With r2SCAN meta-GGA, we obtain for InGa5Sb6 [R3] (-1% biaxial strain in the (0001) plane) a volume per atom of 29 Å³ per atom.
With r2SCAN meta-GGA, we obtain for La2Ir7Al12 [P-6] a volume per atom of 17 Å³ per atom.
With revPBE+D3, we obtain for EuSe2 [I4/mcm] a volume per atom of 25 Å³ per atom.
Calculations on TaTlLiKSe4 [I222] with PET-OMAD-S+D3(BJ) (machine-learned potential) yield a volume per atom of 25 Å³ per atom.
With r2SCAN+rVV10, we obtain for BiLa6As2Te3 [C2/m] a volume per atom of 33 Å³ per atom.
Calculations on MoW3N6 [P6_3/mcm] with DFT (PBEsol) yield a volume per atom of 11 Å³ per atom.
Calculations on Cu3Pd4Ni [P4/mmm] with r2SCAN meta-GGA yield a volume per atom of 13 Å³ per atom.
Calculations on Mg3RuGa3Ge2 [P-62m] with DFT-LDA yield a volume per atom of 17 Å³ per atom.